Q: What does derived from AMSET without the carriers' screening of phonons (r²SCAN's bands fitted to HSE06's, with spin-orbit coupling), and from the phonons' Boltzmann equation (r²SCAN+rVV10) give for thallium bismuth telluride (space group R3m) (temperature: 300)?
A: The p-type zT_max at 300 K using the computed κ_lat is 0.37.